Compound	Space group	Method	Remark	Result
NdTeCl	P4/nmm, no. 129	GGA-PBE	4f moments left out	net magnetic moment 0.00 μB/formula unit
Bi2GeS5	Pbca, no. 61	r2SCAN+rVV10	-	magnetic moment per formula unit 0.00 μB
Cd14SnSe16	Pma2, no. 28	r2SCAN+rVV10	-	net moment 0.00 μB/formula unit
Co3ZrO5	Pc, no. 7	r2SCAN+U+rVV10	-	total spin moment 0.00 μB per formula unit